First-principles data

Compound  Space group  Case  Method  Result
CuNbMo2Se6  Cmc21  gap: HSE06, wavelength: 248, thickness: 500  r2SCAN with independent particles and HSE06's gap  polarization anisotropy of the absorption onset 0.61 eV; α at λ = 248 nm 96.41 per μm; theoretical maximum solar cell efficiency for a film 500 nm thick 24.2 %; electronic contribution to the relative permittivity at the independent-particle level 13.00
tetragonal N4 O1 Si1 Th1 Y2  I4/mcm  gap: HSE06, wavelength: 589, thickness: 500  r2SCAN with independent particles and HSE06's gap  polarization anisotropy of the absorption onset 0.48 eV; α at λ = 589 nm 0.00 per μm; theoretical maximum solar cell efficiency for a film 500 nm thick 1.9 %; electronic contribution to the relative permittivity at the independent-particle level 6.29; constringence 18.6